Computed values

GaSb (I-4m2) by PBEsol → volume of the unit cell (Z = 2) 91.38 Å³
Au4In3Sb (Pmmm) by r²SCAN → volume of the unit cell 183.4 Å³, number of atoms in the cell 8